DFT results

Cu3POSe3 [Cm], interstitial O, in the growth that favours it most | r2SCAN with HSE06 band edges (remark: further charges may be stable) | formation energy E_f of the defect with charge 0 for a Fermi level at the top of the valence band 1.60 eV | formation energy E_f of the defect with charge -1 for a Fermi level at the top of the valence band 3.21 eV | formation energy E_f of the defect with charge -2 for a Fermi level at the top of the valence band 4.45 eV